Computed values

1. VTaO4 (I41md), Zr substituting for Ta, 1 in 6: revM11 total spin magnetic moment of the cell 11 μ_B, highest spin moment of any atom 1.888 μ_B
2. AgK2Rb3Sb2 (R-3m), neutral Sb-site vacancy, cell size N_atoms = 32: r²SCAN total spin magnetic moment of the cell 1.001 μ_B, highest spin moment of any atom 0.024 μ_B
3. LiNbO3-type SnZnO3 (R3c), vanadium-on-Sn substitution, 1 of 8 replaced: r²SCAN total spin magnetic moment of the cell 0.999 μ_B, highest spin moment of any atom 1.042 μ_B
4. keatite (SiO2) (P43212), B substituting for Si (site 1 of 2), 1 in 12: AM05 total spin magnetic moment of the cell 1 μ_B, highest spin moment of any atom 0.363 μ_B
5. Cr2CdS4 thiospinel, P-on-S substitution, 12.5% P-doped: LDA total spin magnetic moment of the cell 11 μ_B, highest spin moment of any atom 2.681 μ_B
6. AlInS3 (P63/mmc), neutral interstitial In, cell size N_atoms = 30: HSE06 (remark: doubtful) total spin magnetic moment of the cell 0.500 μ_B, highest spin moment of any atom 0.053 μ_B
7. La4Ti3O12 (R-3), Mo substituting for Ti (site 2 of 2), 1 in 6: r²SCAN total spin magnetic moment of the cell 2 μ_B
8. AlIn5P4Sb2 (P3m1), S-on-Sb substitution (site 1 of 2), 1 of 6 replaced: r²SCAN total spin magnetic moment of the cell 1 μ_B, highest spin moment of any atom 0.195 μ_B